Task: estimate the r²SCAN result for the lanthanum iron silicide La2FeSi3 in Fmmm.
Answer: energy above the hull (EAH) 5 meV/atom, crystal binding energy relative to isolated atoms 5.09 eV/atom, DOS at the Fermi level 0.30 per eV per atom, γ_band 4.26 mJ/(mol K²) and crystallographic density Dx 5.32 g cm⁻³

Task: estimate the r²SCAN result for intermetallic Th4PdPt3 in Pmm2.
Answer: energy above the hull (EAH) 0.0 meV/atom, crystal binding energy relative to isolated atoms 6.79 eV/atom, DOS at the Fermi level 0.61 per eV per atom, γ_band 11.44 mJ/(mol K²), crystallographic density Dx 13.63 g cm⁻³ and E_form (SOC) -1.183 eV/atom

Task: estimate the r2SCAN+U result for Sr2Ca2Co3FeO12 in Pm.
Answer: energy above the hull (EAH) 86 meV/atom, DOS at the Fermi level 0.09 per eV per atom, γ_band 4.4 mJ/(mol K²) and crystallographic density Dx 5.09 g cm⁻³

Task: estimate the r²SCAN result for the lanthanum copper oxide La3CuO in Pnma.
Answer: energy above the hull (EAH) 12 meV/atom, crystal binding energy relative to isolated atoms 4.99 eV/atom, DOS at the Fermi level 0.63 per eV per atom, γ_band 7.40 mJ/(mol K²) and crystallographic density Dx 6.74 g cm⁻³

Task: estimate the r2SCAN+rVV10 result for the thallium protactinium chloride TlPa2Cl8 in P-1.
Answer: energy above the hull (EAH) 0.0 meV/atom, crystal binding energy relative to isolated atoms 4.51 eV/atom, DOS at the Fermi level 0.35 per eV per atom, γ_band 9.1 mJ/(mol K²), crystallographic density Dx 5.50 g cm⁻³ and E_form (SOC) -2.065 eV/atom

Q: What does r²SCAN give for intermetallic Mn2CoIr9 in P4/mmm?
A: The energy above the hull (EAH) is 30 meV/atom, the crystal binding energy relative to isolated atoms is 6.42 eV/atom, the DOS at the Fermi level is 0.84 per eV per atom, the γ_band is 23.6 mJ/(mol K²), the crystallographic density Dx is 19.05 g cm⁻³ and the E_form (SOC) is -0.155 eV/atom.

Q: What does r²SCAN give for intermetallic Ca2Ag2In in C2/c?
A: The energy above the hull (EAH) is 0.0 meV/atom, the crystal binding energy relative to isolated atoms is 2.88 eV/atom, the DOS at the Fermi level is 0.52 per eV per atom, the γ_band is 6.10 mJ/(mol K²) and the crystallographic density Dx is 5.45 g cm⁻³.

Q: What does r²SCAN give for CoVS2 in Pnma?
A: The energy above the hull (EAH) is 172 meV/atom, the crystal binding energy relative to isolated atoms is 4.59 eV/atom, the DOS at the Fermi level is 0.38 per eV per atom, the γ_band is 3.64 mJ/(mol K²) and the crystallographic density Dx is 4.70 g cm⁻³.

Task: estimate the r²SCAN result for Heusler Ni2TiGa in Fm-3m.
Answer: energy above the hull (EAH) 0.0 meV/atom, crystal binding energy relative to isolated atoms 4.76 eV/atom, DOS at the Fermi level 0.84 per eV per atom, γ_band 7.88 mJ/(mol K²) and crystallographic density Dx 7.87 g cm⁻³

Task: estimate the r²SCAN result for intermetallic Sc3HfCo8 in R3m.
Answer: energy above the hull (EAH) 9 meV/atom, crystal binding energy relative to isolated atoms 4.96 eV/atom, DOS at the Fermi level 0.96 per eV per atom, γ_band 27.2 mJ/(mol K²), crystallographic density Dx 7.98 g cm⁻³ and E_form (SOC) -0.274 eV/atom

Task: estimate the r²SCAN result for the magnesium titanium indium nitride MgTi4InN2 in P-6m2.
Answer: energy above the hull (EAH) 35 meV/atom, crystal binding energy relative to isolated atoms 5.17 eV/atom, DOS at the Fermi level 0.54 per eV per atom, γ_band 10.16 mJ/(mol K²) and crystallographic density Dx 5.13 g cm⁻³

Task: estimate the r²SCAN result for intermetallic Mg4Ag2Zn in R-3m.
Answer: energy above the hull (EAH) 65 meV/atom, crystal binding energy relative to isolated atoms 2.11 eV/atom, DOS at the Fermi level 0.29 per eV per atom, γ_band 4.76 mJ/(mol K²) and crystallographic density Dx 4.57 g cm⁻³

Q: What does r²SCAN give for intermetallic MgZr5In6 in C2/m?
A: The energy above the hull (EAH) is 25 meV/atom, the crystal binding energy relative to isolated atoms is 4.10 eV/atom, the DOS at the Fermi level is 0.50 per eV per atom, the γ_band is 14.0 mJ/(mol K²) and the crystallographic density Dx is 7.41 g cm⁻³.

Task: estimate the r²SCAN result for intermetallic Ca2InGa in P4/mmm.
Answer: energy above the hull (EAH) 32 meV/atom, crystal binding energy relative to isolated atoms 2.88 eV/atom, DOS at the Fermi level 0.41 per eV per atom, γ_band 3.88 mJ/(mol K²) and crystallographic density Dx 4.19 g cm⁻³

Q: What does r²SCAN give for intermetallic Sc3Mg3Pd2 in P-62m?
A: The energy above the hull (EAH) is 6 meV/atom, the crystal binding energy relative to isolated atoms is 3.66 eV/atom, the DOS at the Fermi level is 0.63 per eV per atom, the γ_band is 11.84 mJ/(mol K²) and the crystallographic density Dx is 4.24 g cm⁻³.

Task: estimate the r²SCAN result for intermetallic YMg2Sn2 in Cmcm.
Answer: energy above the hull (EAH) 81 meV/atom, crystal binding energy relative to isolated atoms 3.23 eV/atom, DOS at the Fermi level 0.30 per eV per atom, γ_band 3.55 mJ/(mol K²), crystallographic density Dx 5.09 g cm⁻³ and E_form (SOC) -0.423 eV/atom

Task: estimate the r²SCAN result for Ag6Se2F in C2/m.
Answer: energy above the hull (EAH) 56 meV/atom, crystal binding energy relative to isolated atoms 2.89 eV/atom, DOS at the Fermi level 0.15 per eV per atom, γ_band 3.24 mJ/(mol K²) and crystallographic density Dx 8.51 g cm⁻³

Task: estimate the r²SCAN result for the lanthanum rhodium platinum boride La2RhPt6B in R-3m.
Answer: energy above the hull (EAH) 92 meV/atom, crystal binding energy relative to isolated atoms 6.19 eV/atom, DOS at the Fermi level 0.60 per eV per atom, γ_band 14.2 mJ/(mol K²), crystallographic density Dx 13.99 g cm⁻³ and E_form (SOC) -0.801 eV/atom

Task: estimate the r²SCAN result for intermetallic Ba2CuAg in Pmc2_1.
Answer: energy above the hull (EAH) 42 meV/atom, crystal binding energy relative to isolated atoms 2.82 eV/atom, DOS at the Fermi level 0.62 per eV per atom, γ_band 5.84 mJ/(mol K²) and crystallographic density Dx 5.42 g cm⁻³

Task: estimate the r²SCAN result for IrCu2Zn8 in Immm.
Answer: energy above the hull (EAH) 40 meV/atom, crystal binding energy relative to isolated atoms 2.57 eV/atom, DOS at the Fermi level 0.25 per eV per atom, γ_band 6.5 mJ/(mol K²), crystallographic density Dx 9.31 g cm⁻³ and E_form (SOC) -0.140 eV/atom

Q: What does r²SCAN give for intermetallic Co2NiCu in R3m?
A: The energy above the hull (EAH) is 71 meV/atom, the crystal binding energy relative to isolated atoms is 4.45 eV/atom, the DOS at the Fermi level is 0.76 per eV per atom, the γ_band is 7.16 mJ/(mol K²) and the crystallographic density Dx is 9.20 g cm⁻³.

Q: What does r²SCAN give for the zirconium cobalt phosphide Zr2CoP in P2_1/m?
A: The energy above the hull (EAH) is 12 meV/atom, the crystal binding energy relative to isolated atoms is 5.83 eV/atom, the DOS at the Fermi level is 0.67 per eV per atom, the γ_band is 6.28 mJ/(mol K²) and the crystallographic density Dx is 6.77 g cm⁻³.

Task: estimate the r²SCAN result for intermetallic Ti5NbZn2 in I4/mmm.
Answer: energy above the hull (EAH) 51 meV/atom, crystal binding energy relative to isolated atoms 4.18 eV/atom, DOS at the Fermi level 1.09 per eV per atom, γ_band 20.56 mJ/(mol K²) and crystallographic density Dx 5.83 g cm⁻³

Q: What does r²SCAN give for FeNiRh in Imm2?
A: The energy above the hull (EAH) is 97 meV/atom, the crystal binding energy relative to isolated atoms is 4.99 eV/atom, the DOS at the Fermi level is 0.71 per eV per atom, the γ_band is 5.04 mJ/(mol K²) and the crystallographic density Dx is 9.64 g cm⁻³.

Q: What does r²SCAN give for intermetallic La8FeGa2 in C2/m?
A: The energy above the hull (EAH) is 80 meV/atom, the crystal binding energy relative to isolated atoms is 4.00 eV/atom, the DOS at the Fermi level is 0.80 per eV per atom, the γ_band is 20.9 mJ/(mol K²) and the crystallographic density Dx is 6.54 g cm⁻³.

Task: estimate the r²SCAN result for intermetallic Sc2Fe3Pt in P6_3/mmc.
Answer: energy above the hull (EAH) 47 meV/atom, crystal binding energy relative to isolated atoms 5.10 eV/atom, DOS at the Fermi level 0.61 per eV per atom, γ_band 8.58 mJ/(mol K²), crystallographic density Dx 8.11 g cm⁻³ and E_form (SOC) -0.480 eV/atom

Task: estimate the r²SCAN result for intermetallic Ni2Pd9Bi in P4/mmm.
Answer: energy above the hull (EAH) 56 meV/atom, crystal binding energy relative to isolated atoms 4.09 eV/atom, γ_band 25.0 mJ/(mol K²), crystallographic density Dx 11.71 g cm⁻³ and E_form (SOC) -0.032 eV/atom

Q: What does r²SCAN give for Ce4N2Se3 in C2/c?
A: The energy above the hull (EAH) is 0.0 meV/atom, the crystal binding energy relative to isolated atoms is 5.75 eV/atom, the DOS at the Fermi level is 0.18 per eV per atom, the γ_band is 3.78 mJ/(mol K²) and the crystallographic density Dx is 6.26 g cm⁻³.

Q: What does r²SCAN give for the barium gallium oxide Ba6Ga3O in P2_1?
A: The energy above the hull (EAH) is 62 meV/atom, the crystal binding energy relative to isolated atoms is 3.15 eV/atom, the DOS at the Fermi level is 0.30 per eV per atom, the γ_band is 7.1 mJ/(mol K²) and the crystallographic density Dx is 4.46 g cm⁻³.

Task: estimate the r2SCAN+rVV10 result for RaSrAs6 in Cm.
Answer: energy above the hull (EAH) 24 meV/atom, crystal binding energy relative to isolated atoms 3.46 eV/atom, DOS at the Fermi level 0.06 per eV per atom, γ_band 1.04 mJ/(mol K²), crystallographic density Dx 5.83 g cm⁻³ and E_form (SOC) -0.713 eV/atom

Q: What does r²SCAN give for intermetallic Cr3Ni12In in P4/mmm?
A: The energy above the hull (EAH) is 38 meV/atom, the crystal binding energy relative to isolated atoms is 4.28 eV/atom, the DOS at the Fermi level is 0.98 per eV per atom, the γ_band is 36.8 mJ/(mol K²) and the crystallographic density Dx is 8.90 g cm⁻³.

Task: estimate the r2SCAN+rVV10 result for the lanthanum magnesium cobalt telluride La2MgCoTe in P4/mmm.
Answer: energy above the hull (EAH) 134 meV/atom, crystal binding energy relative to isolated atoms 4.21 eV/atom, DOS at the Fermi level 0.45 per eV per atom, γ_band 5.30 mJ/(mol K²), crystallographic density Dx 6.18 g cm⁻³ and E_form (SOC) -0.652 eV/atom